First-principles data

CrPt4Ni3 (I4/mmm)
functional: PET-OMat-S (machine-learned potential)
volume of the unit cell: 216.0 Å³
number of formula units Z: 2
volume per atom: 13.50 Å³

ScMgPd2 (Fm-3m)
functional: r²SCAN
volume of the unit cell (16 atoms): 269.8 Å³
volume per atom: 16.86 Å³

SrCuO2 (P6/mmm)
functional: r²SCAN
volume of the unit cell (12 atoms): 192.1 Å³

Pd2Pt3Ga (C2/m)
functional: r²SCAN
volume of the unit cell (24 atoms): 358.6 Å³

zinc-blende copper monochloride
functional: r2SCAN+rVV10
volume of the unit cell: 150.9 Å³
number of formula units Z: 4

TaIrAl (I4mm)
functional: GGA-PBEsol
volume of the unit cell: 90.29 Å³
number of formula units Z: 2
volume per atom: 15.05 Å³

AuTa (P4/mmm)
functional: GGA-PBEsol
volume of the unit cell: 33.87 Å³
number of atoms in the cell: 2

HfPt6Al (P4/mmm)
functional: TM
volume of the unit cell (Z = 1): 121.4 Å³